DFT results

formula  symmetry  system  functional  vacuum work function [eV]
Sn2ZnSb2  I41/amd, tetragonal  (0 0 1) face  r2SCAN+rVV10  4.10